- YSe₃O₉ (space group Cc): r2SCAN meta-GGA Vzz(Y) 4.05 ×10²¹ V/m², EFG asymmetry parameter η at the Y site 0.24
- Sc3RuIr2Ge3 (space group Amm2): r2SCAN meta-GGA Vzz(Ru) 8.31 ×10²¹ V/m², Ru quadrupolar coupling magnitude 92.4 MHz, highest NQR transition frequency for Ru 27.5 MHz
- strontium iron aluminum oxide (SrFeAlO₄) (space group I4̄): r2SCAN+U Vzz(Al) 1.03 ×10²¹ V/m², EFG asymmetry parameter η at the Al site 0.00, Al quadrupolar coupling magnitude 3.65 MHz, highest NQR transition frequency for Al 1.10 MHz, Vzz(O) 2.81 ×10²¹ V/m², EFG asymmetry parameter η at the O site 0.27
- Cr-Ni-Cu compound CrNi₂Cu (space group P4/mmm): r2SCAN meta-GGA Vzz(Cr) -0.87 ×10²¹ V/m², EFG asymmetry parameter η at the Cr site 0.00, Cr quadrupolar coupling magnitude 3.15 MHz, highest NQR transition frequency for Cr 1.58 MHz, Vzz(Ni) 1.04 ×10²¹ V/m², EFG asymmetry parameter η at the Ni site 0.00
- Au(HF₂)F₄ (space group C2): r2SCAN+rVV10 Vzz(H) 0.73 ×10²¹ V/m², EFG asymmetry parameter η at the H site 0.11, H quadrupolar coupling magnitude 0.051 MHz, highest NQR transition frequency for H 0.039 MHz
- magnesium dicarbide (space group P4₂/mnm): r2SCAN meta-GGA Vzz(Mg) -4.81 ×10²¹ V/m², EFG asymmetry parameter η at the Mg site 0.44, Mg quadrupolar coupling magnitude 23.1 MHz, highest NQR transition frequency for Mg 6.70 MHz, Vzz(C) -6.80 ×10²¹ V/m², EFG asymmetry parameter η at the C site 0.04
- Fr2ThPo3 (space group C2/m): r2SCAN+rVV10 Vzz(Th) -2.86 ×10²¹ V/m², EFG asymmetry parameter η at the Th site 0.34, Th quadrupolar coupling magnitude 215 MHz, highest NQR transition frequency for Th 63.3 MHz
- Nb3Ir4Zn (space group P4/mmm): r2SCAN meta-GGA Vzz(Zn) -0.40 ×10²¹ V/m², EFG asymmetry parameter η at the Zn site 0.00, Zn quadrupolar coupling magnitude 1.17 MHz, highest NQR transition frequency for Zn 0.351 MHz
- NaHfO(AsO₄) (space group C2/c): r2SCAN meta-GGA Vzz(Na) -1.62 ×10²¹ V/m², EFG asymmetry parameter η at the Na site 0.76, Na quadrupolar coupling magnitude 4.08 MHz, highest NQR transition frequency for Na 2.22 MHz, Vzz(Hf) -49.5 ×10²¹ V/m², EFG asymmetry parameter η at the Hf site 0.18
- CaSc2Te4 (space group P2/m): r2SCAN+rVV10 Vzz(Ca) -0.86 ×10²¹ V/m², EFG asymmetry parameter η at the Ca site 0.36, Ca quadrupolar coupling magnitude 0.850 MHz, highest NQR transition frequency for Ca 0.180 MHz
- YMg2Pd5 (space group I4/mmm): r2SCAN meta-GGA Vzz(Y) -1.72 ×10²¹ V/m², EFG asymmetry parameter η at the Y site 0.00, Vzz(Mg) -0.47 ×10²¹ V/m², EFG asymmetry parameter η at the Mg site 0.00, Mg quadrupolar coupling magnitude 2.26 MHz, highest NQR transition frequency for Mg 0.678 MHz
- La-Cu-Ga compound LaCuGa₆ (space group P4/mmm): r2SCAN meta-GGA Vzz(La) 1.34 ×10²¹ V/m², EFG asymmetry parameter η at the La site 0.00, La quadrupolar coupling magnitude 6.68 MHz, highest NQR transition frequency for La 1.43 MHz, Vzz(Cu) 0.75 ×10²¹ V/m², EFG asymmetry parameter η at the Cu site 0.00